- triclinic Na6MgZr3Si2O24P4 (P1): r2SCAN+U, scaled to measurement E_em(Mn²⁺) from r²SCAN+U 2.00 eV
- monoclinic SnIn2Cu6Rh3 (C2/m): r2SCAN+D3(BJ)-ATM electronic DOS in a window of about ±0.4 eV centered on the Fermi energy 0.288 states/eV per atom, enthalpy of mixing ΔH_mix from the P4/mmm end members RhCu2In and RhCu2Sn -8.570 meV atom⁻¹
- rhombohedral RbAtBr2 (R-3m): r2SCAN+rVV10 shifted to the HSE06 gap real part of the refractive index at 589 nm with the electric field perpendicular to c 1.56, n (E ∥ c, λ = 589 nm) 2.28
- NiSi2(001)/Si(001) interface with S substituted for Si, 0.84 x 10^14 cm^-2: r²SCAN (remark: an idealized interface; this method failed its lab check) segregation energy from bulk Si -0.82 eV, impurity segregation energy (interface minus bulk NiSi2) -0.63 eV, dopant-induced shift of the electron Schottky barrier 0.00 eV
- monoclinic SnNa3Cl7 (Cm): r2SCAN, of the electrons alone, at long wavelengths birefringence 0.012, n 1.568
- InAlAs2(001) contacted by AuCu: r2SCAN with HSE06 band edges (remark: this method failed its lab check) n-type SBH 0.67 eV, p-type SBH 0.69 eV
- monoclinic Li2ZrO3 (C2/c), holes: r2SCAN with spin–orbit coupling thermopower S with 1e+18 carriers/cm³ at 600 K 822 μV K⁻¹, thermopower S with 1e+19 carriers/cm³ at 600 K 624 μV K⁻¹, thermopower S with 1e+20 carriers/cm³ at 600 K 427 μV K⁻¹, thermopower S with 1e+21 carriers/cm³ at 600 K 243 μV K⁻¹
- monoclinic DyTb2Tl3Te6 (C2/m): r2SCAN+rVV10 average electron effective mass 0.56 m_e
- Cs2Ni3S4 (P63/mmc), Sr on Cs's site: r2SCAN+rVV10 with HSE06 band edges (remark: further charges may be stable) unpaired-spin count for q = +1 0.00, unpaired-spin count for q = 0 1
- monoclinic ZnCu4Mn (C2/m): r²SCAN PDOS(E_F) of manganese 3d orbitals per eV per atom of Mn 0.39, PDOS(E_F) of copper 3d orbitals per eV per atom of Cu 0.070, PDOS(E_F) of zinc 3d orbitals per eV per atom of Zn 0.007
- tetragonal Ag3SbS4 (I-42m), silver vacancy (V_Ag), 2a site, fractional coordinates 0, 0, 0, growth limit where the defect forms most readily: r2SCAN with HSE06 band edges formation energy in the 0 charge state with the Fermi level at the valence band maximum 1.19 eV, formation energy in the -1 charge state with the Fermi level at the valence band maximum 1.26 eV
- Pd7Se2(100) on top of CsICl2(01-12): r2SCAN+rVV10 minimum distance across the interface d_min 2.41 Å, potential step due to the interface dipole -1.37 eV
- orthorhombic CdAgNaF4 (Imma): HSE computed smallest direct gap 3.62 eV, computed band gap including spin-orbit coupling 3.45 eV, computed spin-orbit-corrected direct band-gap energy 3.47 eV
- triclinic Zr5YO12 (P1): r²SCAN (remark: without LO-TO splitting) ω_max(Γ) 715 cm-1
- monoclinic Np2LiRb2Se6 (C2/m): r2SCAN+rVV10 shifted to the HSE06 gap computed absorption edge offset above E_g 0.00 eV
- melt-quenched amorphous Al25Hf12.5O62.5, interstitial boron atom (B_i), averaged over sites: HSE (remark: this method missed its lab check; a learned potential made the glass) vertical (Franck–Condon) +2 → +3 transition level above the VBM 1.64 eV, E_c − E_vert(+2→+3) 4.04 eV, vertical (Franck–Condon) +2 → +1 transition level above the VBM 5.37 eV, E_c − E_vert(+2→+1) 0.30 eV, vertical (Franck–Condon) +1 → +2 transition level above the VBM 0.88 eV, E_c − E_vert(+1→+2) 4.85 eV
- rhombohedral Ni7Te6O18Cl2 (R-3): r2SCAN+U T_N 15 K, mean-field transition temperature T_MF 22 K, Weiss temperature 3.1 K, spin-wave bandwidth 8.9 meV, maximum spin-wave velocity 1.8 km/s, magnon velocity (minimum) 1.4 km/s
- MgO (Fm-3m), Ga on Mg's site next to interstitial H: HSE metastable double acceptor level (−1/−2) above E_v 5.97 eV, metastable double acceptor level (−1/−2) below E_c 0.57 eV
- tetragonal Ir2CoMn (P4/mmm): r²SCAN D_calc 15.77 g cm⁻³, formation energy with respect to competing phases 26 meV atom⁻¹, cohesive energy 5.77 eV/atom, electronic DOS g(E_F) 0.69 per eV per atom
- β-Si3N4, complex of a hafnium dopant on a silicon site and a carbon dopant on a nitrogen site (Hf_Si–C_N): HSE (remark: some electrons of C_N–Hf_Si(-2) may be the host's own; some electrons of Hf_Si(-2) may be the host's own) pair binding energy (n-type limit, E_F = E_c, energy cost of separating the pair) -1.65 eV
- monoclinic C6H7IO3 (P21): r2SCAN+rVV10 hydrostatic pressure coefficient of the energy gap -260 meV/GPa, computed slope of E_g versus the natural logarithm of volume 3.71 eV, computed hydrostatic deformation potential of the lowest direct gap (dE/d ln V) 3.75 eV, bulk modulus 14.3 GPa
- monoclinic Au3Sb2 (C2/c): r²SCAN imaginary part of the dielectric constant due to interband transitions at 0.5 eV 62, imaginary part of the dielectric constant due to interband transitions at 0.75 eV 59, imaginary part of the dielectric constant due to interband transitions at 1 eV 43, imaginary part of the dielectric constant due to interband transitions at 1.25 eV 34, imaginary part of the dielectric constant due to interband transitions at 1.5 eV 27, imaginary part of the dielectric constant due to interband transitions at 2 eV 18
- Mo3Ge(110) on top of YZn(110): r2SCAN+rVV10 ideal work of separation 3.72 J m⁻², minimum distance across the interface d_min 2.62 Å, V_CPD 0.155 eV
- rhombohedral AlGaB3N5 (R3m), (0001) biaxial strain, ε = +0.75%: r²SCAN static dielectric constant 10